Computed values

Compound  Space group  Case  observed  Method  Remark  Result
Li2Al2SiTe6  Cc  -  -  r²SCANh  -  calculated Eg (direct) 1.62 eV; calculated fundamental gap including spin–orbit effects 1.52 eV; ρ_calc 4.15 g/cc; energy relative to the most stable decomposition products 29 meV per atom
NaLa3CdO6  R-3c  -  -  r²SCANh  -  volume 14.1 Å³ per atom
TaWSe4  Cm  sheet, 2-layer  -  PBE+D3(BJ)  -  cleavage energy 0.64 J m-2
body-centered tetragonal In  -  [001], [100] shear strain component = +4.5%  unstrained In (I4/mmm): band gap 0 eV (a metal, no gap)  PW91  -  calculated band-gap energy 0.00 eV
Na2TaNbO6  R-3  -  -  GGA-PBEsol  -  average high-frequency dielectric constant 5.753; static refractive index n(0) averaged over directions 2.398; optical anisotropy Δn (ne − no) 0.026
rock-salt LiCl  Fm-3m  neutral hydrogen in an interstitial position, 32 atoms per supercell  -  vdW-DF-cx  -  M_tot per cell 1 Bohr magnetons; largest on-site spin moment 0.610 Bohr magnetons
zinc-blende ZnSe  F-43m  Ga substituting for Zn, 1 in 16  -  GGA-PBEsol  doubtful  M_tot per cell 0.923 Bohr magnetons
Cu9Ga13S24  P-4  -  -  a calculation of effective masses (r²SCAN on HSE06+D3's structure, without spin-orbit coupling)  -  avg. mh* 2.62 mₑ; DOS effective mass of electrons mde 0.45 mₑ; electron effective mass in the lightest direction 0.33 mₑ; electron effective mass in the heaviest direction 5.19 mₑ; energy separation to the next conduction band at the CBM 0.38 eV; hole DOS mass 2.54 mₑ
CeRh2Ga2  P4/nmm  -  -  GGA-PBE  -  largest atom-resolved magnetic moment 0.68 Bohr magnetons; magnetization 0.10 T; abs((N_↑ − N_↓)/(N_↑ + N_↓)) at EF 57 %; energy by which FM order is favored over the best competing order 0.0 meV per magnetic atom
Sc3Mg  Pm-3m  -  -  GGA-PBE  -  calculated band-gap energy 0.00 eV
antifluorite Na2Te  -  (001) in-plane biaxial strain of -1.6%  -  PET-OMat-S (machine-learned potential)  -  ΔE vs. the undeformed cell 1.743 meV per atom; average in-plane stress (tensile positive) -0.559 GPa
InCrTeO6  P42nm  -  -  r²SCAN  -  incompressibility 202 GPa